Simulation summary

DFT (r2SCAN) run on AsNbSi [No. 129] finished: field gradient Vzz (Nb) = -4.73 ×10²¹ V/m², field gradient's asymmetry (Nb) = 0.00, quadrupole coupling size (Nb) = 36.6 MHz, highest NQR line (Nb) = 6.10 MHz, field gradient Vzz (Si) = -4.35 ×10²¹ V/m², field gradient's asymmetry (Si) = 0.00
DFT (r2SCAN) run on AlMg3Mo5NaO20 [No. 2] finished: field gradient Vzz (Na) = 1.08 ×10²¹ V/m², field gradient's asymmetry (Na) = 0.46, quadrupole coupling size (Na) = 2.72 MHz, highest NQR line (Na) = 1.41 MHz, field gradient Vzz (Al) = -1.27 ×10²¹ V/m², field gradient's asymmetry (Al) = 0.73
DFT (r2SCAN) run on BaMg4Zn2 [No. 65] finished: shear modulus = 15.2 GPa, Young's modulus = 40.2 GPa, Poisson ratio = 0.32, density = 3.46 g/cm³, hydrostatic bulk modulus = 36.8 GPa, universal anisotropy index = 4.5
r²SCAN with spin–orbit coupling run on BaBiCuTe3 [No. 11] finished: valence spin splitting = 0.00 meV, valence spin splitting coefficient α = 0.00 eV Å, conduction spin splitting = 0.00 meV, conduction spin splitting coefficient α = 0.00 eV Å
PBE+U run on inverse spinel CuFe2O4 [Imma] finished: lattice constant a = 5.863 Å, lattice constant b = 5.808 Å, lattice constant c = 9.012 Å
PET-OMat-S (machine-learned potential) run on AlGeMg6 [No. 123] finished: lowest optical phonon at the zone centre (negative if imaginary) = 78.18 cm⁻¹
DFT (r2SCAN) run on Br2Cu2O6Sr2Te [No. 14], calculated at 300 K finished: frequency below which heat is carried in 100 nm grains (50%) = 71 cm-1, frequency below which heat is carried in 100 nm grains (90%) = 269 cm-1
DFT (r2SCAN) run on ScHfGa6 [P4/mmm] finished: interband ε2 (0.5 eV) = 133, interband ε2 (0.75 eV) = 46, interband ε2 (1 eV) = 26, interband ε2 (1.25 eV) = 21, interband ε2 (1.5 eV) = 21, interband ε2 (2 eV) = 27